Computed values

Q: What does DFT (r2SCAN) give for ZrTiZnN (space group Cmcm)?
A: The volume of the conventional unit cell (Z = 4) is 223.0 Å³ and the volume per atom is 13.94 Å³.

Task: estimate the rev-vdW-DF2 result for kieserite-type FeSO4·H2O.
Answer: volume of the conventional unit cell (36 atoms) 365.0 Å³ and volume per atom 10.14 Å³

Q: What does DFT-PBE give for YNi2Si (space group No. 194)?
A: The volume of the conventional unit cell (24 atoms) is 354.7 Å³ and the volume per atom is 14.78 Å³.

Q: What does HISS give for Mg4MnSe2Te3 (space group No. 44) (remark: not the ground state)?
A: The volume of the conventional unit cell (Z = 2) is 605.8 Å³.

Q: What does DFT (r2SCAN) give for BiVO4 (space group No. 14)?
A: The volume of the conventional unit cell (24 atoms) is 368.6 Å³.

Task: estimate the r²SCAN+U+rVV10 result for TiCl3 (space group No. 70).
Answer: volume of the conventional unit cell (64 atoms) 1545 Å³

Q: What does Tersoff (force field) give for Ge?
A: The volume of the conventional unit cell is 181.0 Å³, the number of atoms in the cell is 8 and the volume per atom is 22.63 Å³.

Q: What does DFT-PBEsol give for Cd2HgO3 (space group No. 166)?
A: The volume of the conventional unit cell (hexagonal axes, 18 atoms) is 268.8 Å³.

Q: What does HSE06+D3 give for P2O3 (space group P-1)?
A: The volume of the conventional unit cell is 805.2 Å³ and the number of atoms in the cell is 60.

Task: estimate the DFT-PBEsol result for CoAl3 (space group No. 123).
Answer: volume of the conventional unit cell 55.50 Å³ and number of atoms in the cell 4

Task: estimate the SevenNet-0 (machine-learned potential) result for Ti2ZnN MAX phase.
Answer: volume of the conventional unit cell (Z = 2) 104.2 Å³

Q: What does MACE-MPA-0 (machine-learned potential) give for cubic antiperovskite Na3TeH?
A: The volume of the conventional unit cell is 106.1 Å³, the number of atoms in the cell is 5 and the volume per atom is 21.23 Å³.